Formula, Space group, Theory, Remark, Result
Al2IrLi, Fm-3m, GGA-PBE, -, cell volume 220.3 Å³; number of atoms in the cell 16
YAl2, Fd-3m, GGA-PBEsol, -, conventional cell volume 475.9 Å³; number of atoms in the cell 24
CuAuLa2Se4, Pma2, MACE-MPA-0 (machine-learned potential), -, cell volume V (Z = 2) 403.7 Å³
CoMgO2, P3m1, MACE-MPA-0 (machine-learned potential), not the ground state, cell volume V (Z = 2) 98.13 Å³
PbGe15, P3m1, LDA, -, volume of the conventional unit cell (16 atoms) 363.5 Å³
Li4H2O2BrCl, Pm, GGA-PBEsol, -, cell volume 117.9 Å³; number of atoms in the cell 10; volume per atom 11.79 Å³
V2ZrB6, P6/mmm, GGA-PBEsol, -, cell volume (Z = 1) 76.85 Å³; volume per atom 8.539 Å³
scheelite-type HfSiO4, I41/a, LDA, -, volume of the unit cell (Z = 4) 226.1 Å³
Pb3Se4, C2/m, r2SCAN+rVV10, -, unit cell volume (Z = 2) 414.6 Å³; volume per atom 29.61 Å³
Cu2Pt3, P4/m, GGA-PBEsol, -, unit cell volume 136.8 Å³; number of atoms in the cell 10
InPd2As, P2_1/c, r²SCAN, -, volume of the unit cell (Z = 4) 285.9 Å³; volume per atom 17.87 Å³
CdTe (cadmium(II) telluride), -, r²SCAN, -, conventional cell volume (Z = 4) 282.0 Å³